1. CeScSe$_3$ in Cmcm, No. 63: DFT (r2SCAN) net magnetization 0.20 Bohr magnetons per atom
2. non-crystalline Mg$_{0.46}$Si$_{0.44}$Ti$_{0.1}$O$_{1.54}$: a learned potential density ρ 2.743 g/cm³, atomic density 79.211 atoms/nm³, cation coordination number (average) 4.512
3. P4/mmm Ba$_2$Nb$_5$O$_9$ (001) grown on Amm2 BaTiO$_3$ (100): r2SCAN+rVV10 (remark: this method failed a lab check: work of separation) W$_{sep}$ 2.92 J/m2
4. PrO in Fm-3m, (110) surface, ending in PrO over PrO: DFT (r2SCAN) outward relaxation of surface Pr atoms relative to the slab center 0.08 angstrom, outward relaxation of surface O atoms relative to the slab center -0.22 angstrom
5. SrLi$_2$GeS$_2$Se$_2$ in C2, No. 5: hybrid DFT (HSE06) cell volume per atom 22.6 Å³ per atom
6. CaAgTe$_2$ in C2, No. 5: DFT (r2SCAN) cell volume per atom 29.9 Å³ per atom
7. ordered Cs$_{0.5}$Li$_{0.5}$Br in P4/nmm, No. 129: r2SCAN+rVV10 and r2SCAN Fröhlich coupling constant α for electrons 3.15, E$_b$ (electron polaron) 74 meV, polaron effective mass m*$_p$ (electron) 0.70 m₀, mean polar LO phonon energy 23 meV
8. Fm-3m PbS (100)/C2/m As$_2$Te$_3$ (100) interface: r2SCAN+rVV10 with HSE06 band edges valence band lineup (PbS measured from As$_2$Te$_3$) 0.507 eV, conduction band lineup (PbS measured from As$_2$Te$_3$) 0.285 eV
9. P-6m2 MoC(10-11) on R-3m Sb2Te3(0001): r2SCAN+rVV10 minimum atom–atom distance between film and substrate 2.77 angstrom, interfacial dipole -0.18 eV
10. Na$_2$Si$_2$O$_5$ in P2$_1$/c, No. 14, (001) surface plane, Na termination above NaO: DFT (r2SCAN) γ$_{surf}$ 0.41 J/m2
11. ScZrCoIr in F-43m, No. 216: DFT (r2SCAN) (remark: metallic, and in good metals electrons carry most of the heat) B/G ratio 2.12, longitudinal sound velocity 5.17 km/s, transverse speed of sound 2.78 km/s, average speed of sound 3.11 km/s, Debye temperature θ$_D$ 361 K, amorphous limit of the lattice thermal conductivity 0.91 W/mK
12. Ta6FeGa2 in P-62m: DFT (r2SCAN) net magnetization 0.04 Bohr magnetons per atom
13. Sc8Co2In in Imm2: DFT (r2SCAN) bare plasma frequency ω$_{pl}$ 1.30 eV, v$_F$,rms 1.62 ×10⁵ m/s, product of resistivity and mean free path 48.9 ×10⁻¹⁶ Ω m², plasma frequency along the direction where it is lowest 1.08 eV, largest intraband plasma frequency 1.44 eV, best-axis ρλ 37.4 ×10⁻¹⁶ Ω m²
14. Mg$_6$Pd$_2$Au in P-3m1, No. 164: DFT (r2SCAN) calculated energy band gap 0.00 eV
15. BaZnO$_2$ in P3$_1$21, No. 152: DFT (r2SCAN) B/G ratio 2.56, longitudinal sound velocity 4.94 km/s, transverse speed of sound 2.50 km/s, average speed of sound 2.81 km/s, Debye temperature θ$_D$ 326 K, amorphous limit of the lattice thermal conductivity 0.84 W/mK
16. KErW2O8 in C2/c: DFT (r2SCAN) elastic modulus c$_{11}$ 139 GPa, elastic modulus c$_{12}$ 63.5 GPa, elastic modulus c$_{13}$ 79.2 GPa, elastic modulus c$_{22}$ 186 GPa, elastic modulus c$_{23}$ 94.9 GPa, elastic modulus c$_{33}$ 183 GPa
17. Cu2 Ge1 S2 Se2 Zn1 in Fmm2: DFT (r2SCAN) formation energy -0.50 eV/atom
18. Fm-3m Au (111) grown on Pnna BiNbO$_4$ (010): r2SCAN+rVV10 (remark: this method failed a lab check: work of separation) W$_{sep}$ 0.465 J/m2
19. In2TeSe2 in I41md, Sn on In's site: r2SCAN+rVV10 with HSE06 band edges (remark: further charges may be stable) (+/−) defect level above the top of the valence band 1.30 eV, (+/−) defect level below the bottom of the conduction band 0.90 eV
20. P4$_2$/mnm GeO$_2$ (110) grown on F-43m BN (110): r2SCAN+rVV10 W$_{sep}$ 0.263 J/m2, minimum atom–atom distance between film and substrate 1.46 angstrom, interfacial dipole -0.703 eV
21. CrPt$_6$Al in P4/mmm, No. 123: DFT (r2SCAN) bare plasma frequency ω$_{pl}$ 4.60 eV, v$_F$,rms 3.29 ×10⁵ m/s, product of resistivity and mean free path 8.93 ×10⁻¹⁶ Ω m², plasma frequency along the direction where it is lowest 4.34 eV, largest intraband plasma frequency 4.72 eV, best-axis ρλ 8.47 ×10⁻¹⁶ Ω m²
22. VF$_2$Cl$_2$ in P2/c, No. 13, at p = 1.5 GPa: r2SCAN+D3(BJ) a 4.994 angstrom, unit cell dimension c 4.799 angstrom, density ρ 3.001 g/cm³, mean nearest-neighbor separation 1.941 angstrom, volume strain ε$_V$ -8.451 %
23. amorphous Si3N4, I on N's site: hybrid DFT (HSE06) (remark: this method missed its lab check in oxides; a learned potential made the glass; only 2 of 6 sites gave a value) standard deviation of the vertical +1 → +2 trap level above the valence band edge, taken over sites 0.14 eV, standard deviation of the vertical +1 → 0 trap level above the valence band edge, taken over sites 0.01 eV
24. Ga$_2$RuO$_7$ in P-1, No. 2: r2SCAN+rVV10 density ρ 4.74 g/cm³, energy above the convex hull of competing phases 75 meV atom⁻¹, E$_{coh}$ 4.66 eV/atom